Simulation summary

Cu₂Ru₃O₈ [C2/m]
functional: PBEsol+U
position of the strongest infrared absorption band: 520 cm-1
infrared intensity I_IR of the strongest IR-active phonon: 2026 km/mol
total infrared absorption intensity: 7866 km/mol
frequency of the highest polar LO mode: 738 cm-1

HgGaSbTe [R3m]
functional: r2SCAN+rVV10
shear modulus μ: 22.5 GPa
Young's modulus E: 58.4 GPa
Poisson ratio: 0.30
density ρ: 6.88 g/cm³
bulk modulus: 48.3 GPa
A^U: 0.70

Bi₂Mg₄O₉ [P3̄c1], Al_Mg, 4d site at fractional coordinates 1/3, 2/3, 0.02, in equilibrium with the competing phases the host would decompose into
functional: r2SCAN with HSE06 band edges
remark: further charges may be stable
defect formation energy of the +1 charge state for E_F at the valence band edge: -1.59 eV

NiIr₃ [I4/mmm]
functional: r2SCAN + spin-orbit coupling
magnetocrystalline anisotropy constant: 3.75 MJ/m³
magnetocrystalline energy: 1.3 meV per magnetic atom
anisotropy field: 35 T
κ (magnetic hardness): 8.16
theoretical (BH)_max: 14 kJ/m³
spin magnetization μ₀M: 0.27 T

GaAlB₂Sb₄ [Amm2]
functional: DFT (r2SCAN)
remark: doubtful: the gap is so narrow that the bands may be crossed or inverted
computed band gap: 0.11 eV

C7H3NO4Pb [P21/c]
functional: r2SCAN+rVV10
electron effective mass m*: 5.40 m_0

Ge₀.₄₇As₀.₁₆Se₀.₃₇ glass
functional: r2SCAN+rVV10
remark: a learned potential made the glass; this method failed its lab check; its conductivities tend to be low
k_AF (T = 300 K): 0.215 W/m·K
thermal diffusivity a (T = 300 K): 0.142 mm²/s

CeCmZr2O7 [Imma]
functional: r2SCAN+U
⟨q_Bader⟩(Ce): 2.16 e
average QTAIM charge on Cm: 2.16 e
⟨q_Bader⟩(Zr): 2.68 e
⟨q_Bader⟩(O): -1.38 e

HfIr₂ [C2/m]
functional: DFT (r2SCAN)
plasma frequency: 4.54 eV
rms electron group velocity at E_F: 5.76 ×10⁵ m/s
electrical resistivity times electron MFP: 14.4 ×10⁻¹⁶ Ω m²
minimum plasma frequency: 3.87 eV
highest plasma frequency ω_p in any direction: 5.00 eV
ρλ along the most favorable axis: 12.2 ×10⁻¹⁶ Ω m²

NdCrOS₂ [C2/m]
functional: DFT (r2SCAN)
mean Nd on-site force constant: 180 N/m
mean Cr on-site force constant: 198 N/m
mean O on-site force constant: 184 N/m
mean S on-site force constant: 130 N/m

Al₂CS [P4̄m2], electron transport
functional: HSE06 + spin-orbit coupling
thermoelectric power (TEP) at 600 K with doping of 1e+18 per cubic centimetre: -414 μV/K
thermoelectric power (TEP) at 600 K with doping of 1e+19 per cubic centimetre: -223 μV/K
thermoelectric power (TEP) at 600 K with doping of 1e+20 per cubic centimetre: -75 μV/K

paramontroseite vanadium(IV) oxide
functional: DFT (r2SCAN)
μ_0M_s: 0.37 T
spin polarization at the Fermi level: 100 %

NaLiPtF6 [P-31c]
functional: DFT (r2SCAN)
energy separation between the two highest valence bands: 0.00 eV

Sr₂AuZn₃Sn₄ [P4̄m2]
functional: DFT (r2SCAN)
R(450 nm): 56 %
R(550 nm): 57 %
R(633 nm): 52 %
R(650 nm): 51 %

ZrIrBi [F4̄3m]
functional: DFT (r2SCAN)
non-SOC r2SCAN band gap: 0.55 eV

Sr₂Pd₆GaSn [C2/m]
functional: DFT (r2SCAN)
average imaginary part of the interband relative permittivity (800–2500 nm): 26

HfRhPt [P6₃/mmc]
functional: DFT (r2SCAN)
plasma frequency: 3.79 eV
rms electron group velocity at E_F: 3.98 ×10⁵ m/s
electrical resistivity times electron MFP: 14.9 ×10⁻¹⁶ Ω m²
minimum plasma frequency: 3.64 eV
highest plasma frequency ω_p in any direction: 4.06 eV
ρλ along the most favorable axis: 11.0 ×10⁻¹⁶ Ω m²

MgTi₂O₄ [P1]
functional: r2SCAN+U
E_form: -3.10 eV per atom

chalcostibite copper antimony disulphide, Ga_Sb, substituted fraction x = 1/8
functional: optB88-vdW
remark: doubtful: it includes the strain energy of another functional's geometry
ΔE_sub: -0.60 eV

AgZn₄Ga [F4̄3m]
functional: DFT (r2SCAN)
N_4d(E_F) of Ag in states/(eV·Ag atom): 0.049
N_3d(E_F) of Zn in states/(eV·Zn atom): 0.007
N_4s(E_F) of Ga in states/(eV·Ga atom): 0.11
N_4p(E_F) of Ga in states/(eV·Ga atom): 0.29

YTaCo₄B₄ [P4/mmm]
functional: Eliashberg theory (on r2SCAN's linear response, with PBEsol's spin-orbit correction)
γ (r2SCAN, with SOC correction if any): 14.81 mJ/(mol K²)
r2SCAN superconducting critical temperature from the anisotropic Eliashberg equations with any spin–orbit coupling (SOC) correction applied: 0.2 K
electron-phonon mass enhancement parameter λ at the r2SCAN level, after any spin-orbit coupling correction: 0.36
superconducting critical temperature T_c (isotropic Migdal–Eliashberg, r2SCAN, with any spin–orbit coupling correction): 0.1 K
London magnetic penetration depth of the defect-free crystal (r2SCAN plus any SOC correction): 60 nm
ξ_clean (r²SCAN, incl. spin-orbit coupling correction, if any): 2454 nm

Cs₅PS₄Cl₂ [Amm2]
functional: r2SCAN+rVV10 shifted to the HSE06 gap
refractive index n_a at 589 nm: 1.81
refractive index along the b axis at 589 nm: 1.80
refractive index n_c at 589 nm: 1.80

C₆H₈AgBrN₂ [P2₁/c]
functional: r2SCAN+rVV10
E_form: -0.11 eV per atom

Mg5Zn12Al2 [C2/m]
functional: DFT (r2SCAN)
⟨q_Bader⟩(Mg): 1.52 e
⟨q_Bader⟩(Zn): -0.78 e
⟨q_Bader⟩(Al): 0.86 e